Computed values

Q: What does DFT-PBEsol give for zinc cadmium oxide (ZnCdO2) in P4/mmm, No. 123?
A: The wavenumber of the lowest-lying optical phonon at the Brillouin zone centre (negative if imaginary) is -96.79 cm⁻¹.

Task: estimate the r²SCAN+rVV10 result for strontium antimonide (SrSb2) in Cmm2, No. 35.
Answer: lightness (L*) 75, a* -1, b* value 3 and chroma C* 3

Q: What does DFT-PBEsol give for Au9Li intermetallic in Pmmm, No. 47?
A: The B0 is 151 GPa.

Task: estimate the r²SCAN+rVV10 result for C12H8CoCuN8O4 in C2/c, No. 15.
Answer: linear pressure coefficient of Eg -31.6 meV/GPa, computed bandgap volume deformation potential αV 0.36 eV, computed change in the smallest direct energy gap per unit volumetric strain 0.35 eV, slope of ln(magnetic moment) vs. ln(volume) 0.00 and B 11.3 GPa

Q: What does DFT-HSE06 give for neodymium chromite (NdCrO3) in Pnma, No. 62 (remark: 4f moments left out)?
A: The maximum magnitude of the atomic-sphere moment μ(Cr) is 2.41 μ_B.
In experiments on it, the ordered moment is 2.55 μB (for Cr, 4.2 K).

Task: estimate the r²SCAN+rVV10 result for C32H20N4 in P-1, No. 2.
Answer: effective mass of electrons in the [10−1] direction 1.1 m₀ and electron effective mass at 29° from the normal to the bc plane 4.8 m₀

Task: estimate the DFT-HSE06 result for MgZrPd2 intermetallic in P4/mmm, No. 123 (remark: without LO-TO splitting).
Answer: ω_max(Γ) 256 cm⁻¹

Task: estimate the r²SCAN+rVV10 shifted to the HSE06 gap result for cesium bismuth beryllium bromide (CsBiBe2Br8) in R-3, No. 148.
Answer: ordinary index no at 589 nm (E ⊥ c) 2.11 and refractive index at 589 nm for light polarized along c 2.14